Calculated properties

cubic cesium lead bromide by r²SCAN → volume of the conventional unit cell (Z = 1) 209.3 Å³
Lu3O4Cl (P4/mmm, #123) by r²SCAN → volume of the conventional unit cell (Z = 1) 126.6 Å³
Ir2SnPb3 (Pn-3m, #224) by r²SCAN → volume of the conventional unit cell (12 atoms) 283.8 Å³
Rh2Te (Cmcm, #63) by GGA-PBE → volume of the conventional unit cell 266.5 Å³, number of atoms in the cell 12, volume per atom 22.21 Å³
LiNiFeO4 (C2/m) by r²SCAN → volume of the conventional unit cell 270.2 Å³, number of atoms in the cell 28
AuCuInGaSe4 (I-4, #82) by optPBE-vdW → volume of the conventional unit cell 414.0 Å³, number of formula units Z 2
K2Ba2Fe3Ru5As4P4 (Cmm2, #35) by GGA-PBEsol → volume of the conventional unit cell 778.0 Å³, number of atoms in the cell 40
MgHgIn4Se8 (F-43m, #216) by r2SCAN+rVV10 → volume of the conventional unit cell 1462 Å³, number of formula units Z 4, volume per atom 26.11 Å³
Hf2S2SeTe (Pm) by r2SCAN+D3(BJ) → volume of the conventional unit cell 151.5 Å³, number of formula units Z 1
Mg6Pt2Ag (P-3m1) by r²SCAN → volume of the conventional unit cell 158.4 Å³, number of atoms in the cell 9
Tl2HgGeCl6 (P-1, #2) by r2SCAN+rVV10 → volume of the conventional unit cell 272.6 Å³, number of formula units Z 1
potassium aurate (Cmcm, #63) by GGA-PBE → volume of the conventional unit cell (Z = 4) 333.1 Å³